{"compound": "Cs4HfTe4", "space_group": "P-43m, No. 215", "method": "r²SCAN+rVV10", "net moment [μB/formula unit]": 0.00}
{"compound": "Pt2ScSi", "space_group": "Pnma, No. 62", "method": "r2SCAN", "net moment [μB/formula unit]": 0.00}
{"compound": "Be3Cl2H4", "space_group": "C2, No. 5", "method": "HSE06", "net moment [μB/formula unit]": 0.00}
{"compound": "Ta2BSe2", "space_group": "P63/mmc", "method": "r²SCAN+D4", "net moment [μB/formula unit]": 0.00}
{"compound": "Fe2NiPt", "space_group": "P2/m, No. 10", "method": "LDA", "remark": "another spin order may be lower", "net moment [μB/formula unit]": 6.03}
{"compound": "FeMn2Ti3", "space_group": "P4/mmm, No. 123", "method": "PBEsol+SOC", "net moment [μB/formula unit]": 1.02}
{"compound": "Co2PtSc", "space_group": "P4mm, No. 99", "method": "r2SCAN", "remark": "the magnetic order is undecided", "net moment [μB/formula unit]": 3.62}
{"compound": "Au3BaLi2", "space_group": "Cmcm, No. 63", "method": "PBEsol", "net moment [μB/formula unit]": 0.00}